* VS₂Cl₂ (C2/m, No. 12): r²SCAN+rVV10 EFG tensor eigenvalue Vzz for V 5.59 ×10²¹ V/m², asymmetry parameter of the electric field gradient at V 0.06, absolute value of eQV_zz/h at the vanadium nucleus 7.03 MHz, position of the highest-frequency peak in the vanadium NQR spectrum 1.51 MHz, EFG tensor eigenvalue Vzz for Cl -12.5 ×10²¹ V/m², asymmetry parameter of the electric field gradient at Cl 0.84
* Ag₃Au₂Bi₂ (C2/m, No. 12): r2SCAN EFG tensor eigenvalue Vzz for Bi 11.0 ×10²¹ V/m², asymmetry parameter of the electric field gradient at Bi 0.95, absolute value of eQV_zz/h at the bismuth nucleus 112 MHz, position of the highest-frequency peak in the bismuth NQR spectrum 17.2 MHz
* BaSnV₂O₈ (P3̄, No. 147): r2SCAN EFG tensor eigenvalue Vzz for Ba -9.29 ×10²¹ V/m², asymmetry parameter of the electric field gradient at Ba 0.00, absolute value of eQV_zz/h at the barium nucleus 53.0 MHz, position of the highest-frequency peak in the barium NQR spectrum 26.5 MHz, EFG tensor eigenvalue Vzz for Sn -4.43 ×10²¹ V/m², asymmetry parameter of the electric field gradient at Sn 0.00
* sodium hexafluorovanadate(III) (P2₁/c, No. 14): r²SCAN+U EFG tensor eigenvalue Vzz for V 8.78 ×10²¹ V/m², asymmetry parameter of the electric field gradient at V 0.30, absolute value of eQV_zz/h at the vanadium nucleus 11.0 MHz, position of the highest-frequency peak in the vanadium NQR spectrum 2.34 MHz
* CsKMoF₆ (P3̄1c, No. 163): r²SCAN+U EFG tensor eigenvalue Vzz for Cs -0.36 ×10²¹ V/m², asymmetry parameter of the electric field gradient at Cs 0.00, absolute value of eQV_zz/h at the cesium nucleus 0.029 MHz, position of the highest-frequency peak in the cesium NQR spectrum 0.006 MHz, EFG tensor eigenvalue Vzz for K 1.93 ×10²¹ V/m², asymmetry parameter of the electric field gradient at K 0.00
* SrCa₂LaCo (P4/mmm, No. 123): r2SCAN EFG tensor eigenvalue Vzz for Co 3.47 ×10²¹ V/m², asymmetry parameter of the electric field gradient at Co 0.00, absolute value of eQV_zz/h at the cobalt nucleus 35.2 MHz, position of the highest-frequency peak in the cobalt NQR spectrum 7.54 MHz
* PdZr3S6 (R-3): r2SCAN EFG tensor eigenvalue Vzz for S 3.98 ×10²¹ V/m², asymmetry parameter of the electric field gradient at S 0.37, absolute value of eQV_zz/h at the sulfur nucleus 6.67 MHz, position of the highest-frequency peak in the sulfur NQR spectrum 3.41 MHz
* La6Sn2ON (Fm-3m): r²SCAN+rVV10 EFG tensor eigenvalue Vzz for N 0.00 ×10²¹ V/m²
* Ba2CaCoFe2F14 (C2/c): r²SCAN+U EFG tensor eigenvalue Vzz for Ba 5.66 ×10²¹ V/m², asymmetry parameter of the electric field gradient at Ba 0.53, absolute value of eQV_zz/h at the barium nucleus 32.3 MHz, position of the highest-frequency peak in the barium NQR spectrum 16.9 MHz, EFG tensor eigenvalue Vzz for Ca -3.08 ×10²¹ V/m², asymmetry parameter of the electric field gradient at Ca 0.95
* Rb2GaAlS4 (Fddd): r²SCAN+rVV10 EFG tensor eigenvalue Vzz for S -7.42 ×10²¹ V/m², asymmetry parameter of the electric field gradient at S 0.96, absolute value of eQV_zz/h at the sulfur nucleus 12.5 MHz, position of the highest-frequency peak in the sulfur NQR spectrum 7.13 MHz
* Mn3Cr2Ge3O12 (Ia-3d): r²SCAN+U EFG tensor eigenvalue Vzz for Mn -2.70 ×10²¹ V/m², asymmetry parameter of the electric field gradient at Mn 0.47, absolute value of eQV_zz/h at the manganese nucleus 21.6 MHz, position of the highest-frequency peak in the manganese NQR spectrum 6.22 MHz, EFG tensor eigenvalue Vzz for Cr -0.139 ×10²¹ V/m², asymmetry parameter of the electric field gradient at Cr 0.00
* HfCoAl₃ (Pnma, No. 62): r2SCAN EFG tensor eigenvalue Vzz for Hf 13.3 ×10²¹ V/m², asymmetry parameter of the electric field gradient at Hf 0.01, absolute value of eQV_zz/h at the hafnium nucleus 1087 MHz, position of the highest-frequency peak in the hafnium NQR spectrum 233 MHz, EFG tensor eigenvalue Vzz for Co 2.69 ×10²¹ V/m², asymmetry parameter of the electric field gradient at Co 0.08